Simulation summary

We ran r2SCAN meta-GGA on cubic Mo₅V₃ (space group Im3̄m, #229) and found that its nearest neighbours (Mo–Mo) is 2.67 Å and its nearest neighbours (V–Mo) is 2.67 Å.